Calculated properties

tetragonal FeZn$_{2}$ [I4$_{1}$/amd] / HSEsol / magnetic moment: 2.74 μB/formula unit
tetragonal Ti$_{3}$Mo$_{2}$Co [P4/mmm] / optB88-vdW / magnetic moment per formula unit: 0.22 μB
trigonal RbScCr$_{2}$O$_{8}$ [P-3m1] / r2SCAN / net magnetic moment: 0.00 μB/formula unit
monoclinic CuZnAl$_{2}$Si$_{3}$BN$_{8}$ [Pc] / HSE06 / total magnetization per formula unit: 0.00 Bohr magnetons
Mn5Si3-type Y$_{5}$Si$_{3}$ / r2SCAN / total magnetization per formula unit: 0.00 Bohr magnetons
orthorhombic Ag$_{2}$RaGeS$_{4}$ [I222] / PBEsol / net moment: 0.00 μB/formula unit
RbK2AuO [I212121] / r2SCAN / net magnetic moment: 0.00 μB/formula unit
LuAgIn [P-62m] / r2SCAN / total magnetic moment per formula unit: 0.00 μB